Computed values

In5SnSb3Te (P1) | r²SCAN+rVV10 | volumetric mass density: 5.60 g/cm3 | E_hull (compound itself excluded from the hull): 10 meV atom⁻¹ | cohesion energy: 2.96 eV per atom
Ir7Sc4Ge6 (Im-3m, No. 229) | DFT-r2SCAN | volumetric mass density: 12.05 g/cm3 | E_hull (compound itself excluded from the hull): -109 meV atom⁻¹ | cohesion energy: 6.18 eV per atom | total DOS at the Fermi energy: 0.38 per eV per atom
zinc metasilicate (ZnSiO3) (Cmcm, No. 63) | DFT-r2SCAN | volumetric mass density: 5.607 g/cm3 | mean NN distance: 1.852 Å | a: 2.681 Å | b: 9.265 Å | length of lattice vector c: 6.745 Å | mean distance d_avg of the 8 nearest atoms from the Zn site: 2.231 Å [experiment: ZnSiO3 (amorphous): density 3.86 g/cm³ (glass)]
Ir3NiGe4 (Pm, No. 6) | DFT-r2SCAN | volumetric mass density: 12.70 g/cm3 | E_hull (compound itself excluded from the hull): -2 meV atom⁻¹ | cohesion energy: 5.51 eV per atom | total DOS at the Fermi energy: 0.31 per eV per atom
ZrTiBr8 (P2) | HSE06+D3 | volumetric mass density: 3.912 g/cm3 | mean NN distance: 2.473 Å | a: 6.472 Å | b: 7.935 Å | length of lattice vector c: 6.749 Å | cell angle beta (conventional cell): 107.6 °
Ni5Fe2W (I4/mmm, No. 139) | DFT-PBEsol | volumetric mass density: 10.95 g/cm3 | mean NN distance: 2.489 Å | a: 4.979 Å | length of lattice vector c: 7.209 Å | mean distance d_avg of the 12 nearest atoms from the W site: 2.509 Å
TiGd2O5 (Pnma, No. 62) | DFT-r2SCAN | volumetric mass density: 6.60 g/cm3 | E_hull (compound itself excluded from the hull): -33 meV atom⁻¹ | cohesion energy: 7.03 eV per atom
Ga4Pt6CaSr (P6/mmm, No. 191) | DFT-r2SCAN | volumetric mass density: 12.08 g/cm3 | mean NN distance: 2.669 Å | a: 5.632 Å | length of lattice vector c: 7.893 Å | mean bond length at the Sr site for 18-fold coordination: 3.380 Å | mean bond length at the Ca site for 18-fold coordination: 3.373 Å
Pd3SrO6 (Cmmm, No. 65) | DFT-r2SCAN | volumetric mass density: 6.89 g/cm3 | E_hull (compound itself excluded from the hull): -2 meV atom⁻¹ | cohesion energy: 4.21 eV per atom
a-Sb3S2 | r²SCAN+rVV10 (remark: a learned potential made the glass) | gravimetric density: 4.916 g/cm3 | Young's modulus: 25.095 GPa | average number of nearest neighbors per atom: 2.713 | average distance between bonded atoms: 2.661 Å | energy of formation: -0.070 eV per atom
Ga4Sb3As (P-43m, No. 215) | r²SCAN+rVV10 | volumetric mass density: 5.55 g/cm3 | E_hull (compound itself excluded from the hull): 24 meV atom⁻¹ | cohesion energy: 3.19 eV per atom
amorphous Si70Al22Ba8 oxynitride with 44% N | r²SCAN+rVV10 (remark: a learned potential made the glass) | gravimetric density: 3.175 g/cm3 | Young's modulus: 145.367 GPa | mean cation coordination number: 4.388 | average distance between bonded atoms: 1.910 Å | energy of formation: -2.163 eV per atom
Er2TeS2 (Immm, No. 71) | HSE06+D3 | volumetric mass density: 6.28 g/cm3 | E_hull (compound itself excluded from the hull): 59 meV atom⁻¹
antimony telluride iodide (SbTeI) (Pnma, No. 62) | optB86b-vdW | volumetric mass density: 5.91 g/cm3 | E_hull (compound itself excluded from the hull): 9 meV atom⁻¹ [experiment: density 5.96 g/cm³ (298 K, X-ray)]
Zn7FeScO10 (Pm) | r²SCAN+U | volumetric mass density: 5.36 g/cm3 | E_hull (compound itself excluded from the hull): 8 meV atom⁻¹
Sc2PaC2 (P-3m1, No. 164) | DFT-r2SCAN | volumetric mass density: 6.51 g/cm3 | E_hull (compound itself excluded from the hull): 30 meV atom⁻¹ | cohesion energy: 6.48 eV per atom | total DOS at the Fermi energy: 0.56 per eV per atom
VNbS3 (P-6m2, No. 187) | r²SCAN+rVV10 | volumetric mass density: 4.74 g/cm3 | E_hull (compound itself excluded from the hull): 179 meV atom⁻¹ | cohesion energy: 5.38 eV per atom | total DOS at the Fermi energy: 0.28 per eV per atom
FeF4 (P21/c) | r²SCAN+U | volumetric mass density: 3.50 g/cm3 | E_hull (compound itself excluded from the hull): 29 meV atom⁻¹
a-Ta19.8Ti5.7Zr4.5O70 | r²SCAN+rVV10 (remark: a learned potential made the glass) | gravimetric density: 6.690 g/cm3 | Young's modulus: 104 GPa | mean cation coordination number: 5.80 | average distance between bonded atoms: 1.986 Å | energy of formation: -3.15 eV per atom